Calculated properties

When intermetallic Ti4NbBi4 (space group I4/m) is calculated with DFT (r2SCAN), the mean Bader basin volume (Ti) is 12.8 Å³, the mean Bader basin volume (Nb) is 20.8 Å³ and the mean Bader basin volume (Bi) is 34.6 Å³. When the (023) facet of anosovite-type Ta3N5 is calculated with DFT (r2SCAN), the surface energy is 1.29 J/m². When a selenium antisite on the zinc site in Zn2TeSe (space group R3m) (site 3a at 0 0 0, in the growth that favours it most) is calculated with r2SCAN+rVV10 with HSE06 band edges, the formation energy with Fermi level at valence band top (charge +2) is 2.22 eV, the formation energy with Fermi level at valence band top (charge +1) is 2.28 eV, the formation energy with Fermi level at valence band top (charge 0) is 2.55 eV, the formation energy with Fermi level at valence band top (charge -1) is 3.98 eV and the formation energy with Fermi level at valence band top (charge -2) is 4.59 eV. When intermetallic V2GaSn (space group Fm-3m) is calculated with DFT (r2SCAN), the largest atomic moment is 2.50 μB, the magnetisation is 0.00 T, the size of the spin polarisation at Fermi level is 0.00 % and the lead of parallel spins over the best other order is -216 meV per magnetic atom. When Cs8Sb2S (space group Immm) is calculated with r2SCAN+rVV10, the electrons per atom (filled shells, S 3p) is 5.4 and the band centre from the valence band top (filled shells, S 3p) is -1.88 eV. We ran r2SCAN+rVV10 with HSE06 band edges on a lanthanum oxyiodide/BiITe van der Waals heterostructure and found that its electron barrier from the lower sheet into the upper is 2.11 eV. We ran DFT (r2SCAN) on intermetallic Sr3Mg (space group P4/mmm) and found that its mean Bader charge (Sr) is 0.57 e and its mean Bader charge (Mg) is -1.71 e. When Ca2ScIn3 (space group Cmmm) is calculated with DFT (r2SCAN), the resistivity times mean free path along worst axis is 25.1 ×10⁻¹⁶ Ω m². We ran DFT (r2SCAN) on intermetallic MnCo2Ni9 (space group P4/mmm) and found that its log moment slope with log volume is 0.48 and its hydrostatic bulk modulus is 206 GPa. We ran DFT (r2SCAN) on intermetallic Mg2Pt2Al3 (space group C2/m) and found that its colour CIELAB (L*) is 80, its colour CIELAB (a*) is 1, its colour CIELAB (b*) is 3 and its colour CIELAB (C*) is 4. When the (10-10) facet of cobalt aluminum germanide CoAl6Ge2 (space group P-62m) (5.7 Å film) is calculated with SOGGA (remark: doubtful: it includes the strain energy of another functional's geometry), the surface energy is 1.04 J/m². When the (001) facet of intermetallic ScHg2Sn (space group Cmcm) is calculated with r2SCAN+rVV10, the work function is 4.22 eV.